Computed values

- monoclinic HgNp(PO4)2 (C2/m): r2SCAN meta-GGA total magnetic moment per atom 0.00 μB/atom
- monoclinic Na3Sr(CO3)(PO4) (P2_1): r2SCAN meta-GGA convex hull distance ΔE_hull 10 meV per atom, crystal binding energy relative to isolated atoms 5.16 eV atom⁻¹, mass per unit volume 3.14 g/cm³; vs measured: density 3.05 g/cm³ (crawfordite, natural sample, about 0.81 Sr per formula)
- LaScO3/Na0.5Ag0.5NbO3 on KNbO3(001): a dielectric-dependent hybrid+SOC valence band discontinuity ΔE_v (positive if higher in LaScO3) -0.532 eV, calculated bandgap of LaScO3 6.197 eV, calculated bandgap of Na0.5Ag0.5NbO3 2.596 eV
- orthorhombic LaPtGa2 (Cmmm), -4.5% isotropic strain within the (010) plane: HSEsol average DOS within approximately ±0.2 eV of the Fermi level 0.373 states/eV per atom